Computed values

At the r2SCAN+U level, MnO (Pca21) shows a modulus of rigidity (G) of 23 GPa and a Young's modulus of 63 GPa. In experiments on MnO (Fm-3m), the Young's modulus is 176 GPa (polycrystal, 298 K). In experiments on MnO (rock salt, Fm-3m), the shear modulus is 68.9 GPa (single crystal, 303 K, Hill average from single-crystal constants, resonance).
At the r2SCAN level, orthorhombic Ta2Ir3B5 (Imm2) shows a modulus of rigidity (G) of 191 GPa and a Young's modulus of 473 GPa.
According to r2SCAN, orthorhombic Ca2MgZn2 (Immm) has a modulus of rigidity (G) of 17.7 GPa, a Young's modulus of 45.9 GPa, a transverse contraction ratio of 0.29, a ρ of 3.13 g/cm3, a bulk modulus of 36.5 GPa and a Ranganathan–Ostoja-Starzewski anisotropy index of 1.4.
According to r2SCAN, tetragonal Ni4AuZn5 (P4/mmm) has a modulus of rigidity (G) of 49.9 GPa, a Young's modulus of 135 GPa, a transverse contraction ratio of 0.36, a ρ of 10.1 g/cm3, a bulk modulus of 158 GPa and a Ranganathan–Ostoja-Starzewski anisotropy index of 1.9.
At the r2SCAN level, tetragonal SrNbO3 shows a modulus of rigidity (G) of 83 GPa.
At the r2SCAN level, cubic La3Se4 (I-43d) shows a modulus of rigidity (G) of 23 GPa and a Young's modulus of 62 GPa.
At the r2SCAN level, tetragonal Fe4CoGa (P4/mmm) shows a modulus of rigidity (G) of 57 GPa.
At the r2SCAN level, rhombohedral Ni2CuSn4 (R-3m) shows a modulus of rigidity (G) of 48.4 GPa, a Young's modulus of 125 GPa, a transverse contraction ratio of 0.29, a ρ of 8.35 g/cm3, a bulk modulus of 101 GPa and a Ranganathan–Ostoja-Starzewski anisotropy index of 0.13.